First-principles data

1. RbCoNp<sub>2</sub>S<sub>4</sub> in Cmcm: r2SCAN Co NQCC (absolute value) 15.1 MHz, highest-frequency Co NQR line 3.03 MHz
2. BaCaCuO<sub>3</sub> in C2/m: r2SCAN+U Ca NQCC (absolute value) 0.784 MHz, highest-frequency Ca NQR line 0.165 MHz, zz component of the Cu electric-field-gradient tensor in its principal axis system 1.20 ×10²¹ V/m², Cu quadrupolar asymmetry parameter η<sub>Q</sub> 0.96, Cu NQCC (absolute value) 6.39 MHz, highest-frequency Cu NQR line 3.65 MHz
3. CsBr<sub>2</sub>F<sub>11</sub> in I4/mcm: r2SCAN Br NQCC (absolute value) 86.1 MHz, highest-frequency Br NQR line 43.0 MHz
4. La<sub>2</sub>Pd<sub>4</sub>CuZn<sub>3</sub> in P-4m2: r2SCAN Cu NQCC (absolute value) 2.02 MHz, highest-frequency Cu NQR line 1.01 MHz
5. zeolite Li-A(BW) (LiAlSiO<sub>4</sub>·H<sub>2</sub>O): r2SCAN Al NQCC (absolute value) 2.54 MHz, highest-frequency Al NQR line 0.742 MHz, zz component of the Si electric-field-gradient tensor in its principal axis system -0.68 ×10²¹ V/m², Si quadrupolar asymmetry parameter η<sub>Q</sub> 0.46
6. trigonal CsNaSeF6 in P312: r2SCAN Na NQCC (absolute value) 1.85 MHz, highest-frequency Na NQR line 0.924 MHz, zz component of the Se electric-field-gradient tensor in its principal axis system 0.30 ×10²¹ V/m², Se quadrupolar asymmetry parameter η<sub>Q</sub> 0.00, zz component of the F electric-field-gradient tensor in its principal axis system 12.9 ×10²¹ V/m², F quadrupolar asymmetry parameter η<sub>Q</sub> 0.02
7. La<sub>2</sub>CoAuC in P4/mmm: r2SCAN Co NQCC (absolute value) 73.6 MHz, highest-frequency Co NQR line 15.8 MHz, zz component of the C electric-field-gradient tensor in its principal axis system -3.05 ×10²¹ V/m², C quadrupolar asymmetry parameter η<sub>Q</sub> 0.00
8. MoZn<sub>2</sub>Al in P4/mmm: r2SCAN Zn NQCC (absolute value) 15.8 MHz, highest-frequency Zn NQR line 4.74 MHz, zz component of the Al electric-field-gradient tensor in its principal axis system 2.79 ×10²¹ V/m², Al quadrupolar asymmetry parameter η<sub>Q</sub> 0.00, Al NQCC (absolute value) 9.91 MHz, highest-frequency Al NQR line 2.97 MHz
9. ScMgSn in P4/nmm: r2SCAN Mg NQCC (absolute value) 2.60 MHz, highest-frequency Mg NQR line 0.780 MHz, zz component of the Sn electric-field-gradient tensor in its principal axis system 9.40 ×10²¹ V/m², Sn quadrupolar asymmetry parameter η<sub>Q</sub> 0.00
10. BaZnGa in P-1: r2SCAN Zn NQCC (absolute value) 19.9 MHz, highest-frequency Zn NQR line 5.60 MHz, zz component of the Ga electric-field-gradient tensor in its principal axis system -7.77 ×10²¹ V/m², Ga quadrupolar asymmetry parameter η<sub>Q</sub> 0.35, Ga NQCC (absolute value) 32.1 MHz, highest-frequency Ga NQR line 16.4 MHz
11. CaSc<sub>2</sub>Se<sub>3</sub> in Immm: r2SCAN Sc NQCC (absolute value) 6.42 MHz, highest-frequency Sc NQR line 1.37 MHz
12. ZrNbIr<sub>6</sub> in P4/mmm: r2SCAN Nb NQCC (absolute value) 1.74 MHz, highest-frequency Nb NQR line 0.291 MHz